Simulation summary

| compound | symmetry | theory | result |
|---|---|---|---|
| Fe | I4/mmm | PW91 | volume of the conventional unit cell 21.28 Å³; number of atoms in the cell 2 |
| weberite-type Dy3TaO7 | C2221, no. 20 | DFT-r2SCAN | unit cell volume (44 atoms) 583.4 Å³ |
| Ti2AlN | P63/mmc, no. 194 | DFT-r2SCAN | unit cell volume 104.5 Å³; number of formula units Z 2; volume per atom 13.06 Å³ |
| GaAlO3 | Cm, no. 8 | vdW-DF-C09 | unit cell volume 202.0 Å³; number of formula units Z 4; volume per atom 10.10 Å³ |
| TmMn4Ge2 | Cmmm | DFT-r2SCAN | cell volume V 238.3 Å³; number of formula units Z 2 |
| Ti2MoPb2 | P4/mmm, no. 123 | DFT-r2SCAN | cell volume (5 atoms) 107.1 Å³ |
| EuS | Fm-3m, no. 225 | DFT-PBEsol | unit-cell volume (8 atoms) 186.6 Å³ |
| Ni2In3 | P-3m1, no. 164 | HISS | unit cell volume (5 atoms) 86.49 Å³ |